CCSD(T) embedded in RPA+ run on ZnO (zinc(II) oxide), S interstitial migration, charge state +2 (remark: In earlier runs, with structures that HSE06 relaxed itself, its barrier was 1.14 eV, so r2SCAN's may not suit this or the later methods; this method missed its lab check) finished: migration energy barrier Em within the (0 0 1) plane = 1.05 eV